crystal	space group	theory	conventional cell volume [Å³]	number of formula units Z	volume per atom [Å³]
monoclinic ScTaS₄	No. 10	HSE06+D3(BJ)	119.2	1	19.86